First-principles data

## rhombohedral Tl₂ScRbI₆ (R3, #146), lead substitutional on thallium (site 1 of 2), 1-in-6 replacement
PET-OMat-S (machine-learned potential) results
substitutional energy: 0.94 eV

## tetragonal NbMnO₄ (I4̄m2, #119)
r2SCAN+U results
local magnetic moment on Mn: 3.48 Bohr magnetons